{"compound": "La3ScAl8", "space_group": "R3m, No. 160", "method": "r²SCAN", "worst-axis resistivity scaling figure of merit ρ0 × λ [×10⁻¹⁶ Ω m²]": 22.9}
{"compound": "NbTe", "space_group": "P63/mmc, No. 194", "system": "(11-20)-plane biaxial strain: +2%", "method": "r²SCAN", "density of states within about 0.2 eV of the Fermi energy [states/eV per atom]": 0.516, "Fermi velocity averaged over the Fermi surface [10⁵ m/s]": 3.586, "E(ε) − E(0) [meV/atom]": 10.44, "mean in-plane stress (negative in compression) [GPa]": 3.339}